tetragonal silver indium selenide (103)/chalcopyrite silver aluminum telluride (103) heterojunction, coincidence cell 3; r2SCAN+rVV10 with HSE06 band edges (remark: not checked against measurements); hole barrier from AgInSe2 into AgAlTe2 -0.26 eV; electron barrier from AgAlTe2 into AgInSe2 -1.34 eV